## CdBeS₂ (space group Pna2₁), V_S, site 4a at 0.11 0.15 0.59
r²SCAN with HSE06 band edges results
remark: further charges may be stable
trap level Et − Ev (2+/0): 1.53 eV
trap depth Ec − Et (2+/0): 2.06 eV
trap level Et − Ev (0/2−): 3.60 eV
trap depth Ec − Et (0/2−): 0.00 eV

## CoAl (110) in contact with baddeleyite-type ZrO₂ (001)
r²SCAN+rVV10 with HSE06 band edges results
n-type Schottky barrier height: 1.26 eV

## Ca₂Au₈Zn₃Ga (space group C222)
DFT (r2SCAN) results
Ga quadrupolar coupling constant CQ (absolute value): 5.04 MHz
highest Ga NQR frequency: 2.52 MHz

## Y₆PtAs₂Se₃ (space group C2/m)
DFT (r2SCAN) results
Y 4d contribution to N(EF) in states per eV per Y atom: 0.73
Pt 5d contribution to N(EF) in states per eV per Pt atom: 0.10
As 4s contribution to N(EF) in states per eV per As atom: 0.003
As 4p contribution to N(EF) in states per eV per As atom: 0.074
Se 4p contribution to N(EF) in states per eV per Se atom: 0.077

## SrGaOsO5 (space group C2/c)
DFT (r2SCAN) results
Ga–O nearest-neighbor distance: 1.84 angstrom
Os–O nearest-neighbor distance: 1.90 angstrom
Sr–O nearest-neighbor distance: 2.51 angstrom

## BaSr₂CaTe₄ (space group P2/m)
DFT (PBEsol) results
remark: without LO-TO splitting
highest Γ-point phonon frequency: 167 cm⁻¹

## SrAgRhH₆ (space group F4̄3m)
optB88-vdW results
calculated bandgap: 2.7 eV

## Co₄Zn (space group I4/m)
DFT (r2SCAN) results
site-resolved magnetic moment (Co): 1.86 Bohr magnetons
site-resolved magnetic moment (Zn): -0.05 Bohr magnetons

## MgCdSe₂ (space group R3m)
r²SCAN+rVV10 results
K0: 52 GPa

## Sc₄Hf₄Zr (space group C2/m)
DFT (r2SCAN) results
CIE 1976 lightness: 79
CIELAB a* (+ red, − green): -2
b* coordinate in CIELAB colour space: 1
C* (CIELAB color): 2

## WTiSiGe3 (space group Cm)
PET-OMAD-S (machine-learned potential) results
lowest ω_opt(Γ) (< 0 if imaginary): 133.5 cm⁻¹

## Ag2CdSiTe4 (space group I-42m), In on Cd's site
DD-RSH-CAM results
trap level Et − Ev (+/0): 1.19 eV
trap depth Ec − Et (+/0): 0.13 eV
trap level Et − Ev (0/−): 1.26 eV
trap depth Ec − Et (0/−): 0.06 eV

## YSF (space group P63/mmc), electrons
r²SCAN with spin–orbit coupling results
thermoelectric power at 600 K and a carrier density of 1e+18 cm⁻³: -657 uV/K
thermoelectric power at 600 K and a carrier density of 1e+19 cm⁻³: -459 uV/K
thermoelectric power at 600 K and a carrier density of 1e+20 cm⁻³: -265 uV/K
thermoelectric power at 600 K and a carrier density of 1e+21 cm⁻³: -104 uV/K

## BaAl4As2O12 (space group I4/m)
DFT (r2SCAN) results
C11: 245 GPa
C12: 161 GPa
C13: 97.2 GPa
C33: 429 GPa
C44: 116 GPa
C66: 97.4 GPa

## La₄BiAs₃ (space group Pmmm)
r²SCAN+rVV10 results
formation energy from the elements: -1.7 eV atom⁻¹

## La₈Sn₅Sb (space group I4̄)
DFT (r2SCAN) results
plasma frequency ωp: 1.23 eV
rms electron group velocity at EF: 1.39 ×10⁵ m/s
bulk resistivity × electron mean free path: 50.0 ×10⁻¹⁶ Ω m²
plasma frequency along the direction where it is lowest: 1.21 eV
highest plasma frequency ωp in any direction: 1.24 eV
electrical resistivity times electron mean free path (ρ·λ) for transport along the best axis: 48.8 ×10⁻¹⁶ Ω m²